Calculated properties

TaNb2C3 [#8] by DFT (PBE) -> cell volume 139.5 Å³, number of atoms in the cell 12, volume per atom 11.62 Å³
Bi6PoTe2 [#164] by r2SCAN+D4 -> cell volume V 321.8 Å³, number of atoms in the cell 9
Ni6WO9 [R-3] by r2SCAN+U -> cell volume V (hexagonal axes) 482.9 Å³, number of formula units Z 3
La2Ni8SiGe [#71] by HSE06 hybrid DFT -> unit cell volume 343.7 Å³, number of formula units Z 2
CsAlSiS4 [#82] by r2SCAN+rVV10 -> unit-cell volume (Z = 2) 382.2 Å³
HfZr2Pd [#123] by DFT (PBEsol) -> cell volume (4 atoms) 79.23 Å³
K2ZrO2(O2) [#15] by r2SCAN meta-GGA -> conventional cell volume (28 atoms) 467.0 Å³
VTa2Si2 [#127] by r2SCAN-L -> conventional cell volume (10 atoms) 148.7 Å³